DFT results

VTiRb2F6 in No. 12 was studied in r2SCAN+U (remark: the magnetic order is undecided), where its net magnetization equals 0.10 μB per atom.

In2PdEu in No. 63 was studied in r2SCAN+U, with Eu²⁺ and U = 5 eV, where its r2SCAN+U energy of the lowest unoccupied 4f state equals 8.7 eV and its uppermost filled 4f level position calculated with r2SCAN + Hubbard U equals -1.7 eV.

Within r2SCAN+U, Ni7Zn2O10 in No. 12 is found to have a volumetric mass density of 6.43 g/cm3 and an energy relative to competing phases of 63 meV per atom.

Within r2SCAN, VO2 in Imma is found to have a highest magnetic moment on any atom of 0.86 μ_B, a magnetisation μ0M of 0.35 T, an absolute spin polarisation at the Fermi level of 100 % and a lowest energy among non-FM spin configurations, referenced to FM of 43 meV per magnetic atom.

TaNb2ReOs2 in P-3m1 was studied in r2SCAN, where its net magnetization equals 0.00 μB per atom.

Within r2SCAN, VSrLiO4 in No. 43 is found to have a formation enthalpy of -2.82 eV atom⁻¹.

Within r2SCAN, AlB2-type ZrB2 (biaxial ε∥ = -0.8%, (11-20) plane) is found to have an electrical resistivity at 300 K of 4.9 μΩ·cm. In experiments on unstrained ZrB2 (AlB2 type, P6/mmm), the resistivity is 9.2 μΩ cm (293 K).

Within PBE force theorem, Monte Carlo, Co17La2 in No. 166 (transition: Curie) is found to have a force-theorem Curie point of 1183 K.

K2P4O11 in No. 32 was studied in r2SCAN, where its mean atomic volume equals 15.4 Å^3/atom.

A Zn_Li center in AlLiO2 in No. 92 (substituted fraction x = 1/8) was studied in rVV10, where its calculated widest DOS gap near the Fermi level EF equals 3.653 eV and its calculated E_gap (HOMO-LUMO) equals 0.000 eV.

Within r2SCAN, β-MoB in Cmcm is found to have a density of states within about 0.2 eV of the Fermi energy of 0.423 states/eV per atom, a Fermi-surface average of vF of 6.083 10⁵ m/s, a direction-averaged ωp of 6.889 eV and a (ρλ)_avg over directions of 7.237 10⁻¹⁶ Ω m².

CuNiSc3Si in No. 36 was studied in r2SCAN, where its volumetric mass density equals 4.54 g/cm3, its energy relative to competing phases equals 54 meV per atom, its crystal binding energy relative to isolated atoms equals 4.74 eV atom⁻¹ and its DOS at EF equals 0.51 per eV per atom.